Computed values

According to GGA-PBEsol, the A15 Ti3Au(2 1 1) surface has a work function of 3.9 eV. According to r²SCAN, the (102) surface of Sc2RhCuGa4 (Amm2) (ending in Sc over Ga) has a work function of 3.8 eV. At the r²SCAN level, the Zr3ZnO(0 0 1) surface (Cmcm) (terminated by Zr over O) shows a work function of 3.4 eV. At the r²SCAN level, the ScHfCoIr(1 1 0) surface (F-43m) (terminated by ScHfCoIr over ScHfCoIr) shows a work function of 4.2 eV. According to r2SCAN+rVV10, the Sc6Bi5Te(1 3 1) surface (C2/m) (terminated by Sc6Bi5Te over Sc6Bi5Te) has a work function of 3.9 eV. According to r²SCAN, the Ta5Ir3O(11-22) surface (P63/mcm) has a work function of 4.3 eV. According to r²SCAN, the LiNbGa2(1 1 1) surface (P4/mmm) has a work function of 4.1 eV. According to r²SCAN, the (121) surface of TiMo3 (Immm) has a work function of 3.9 eV.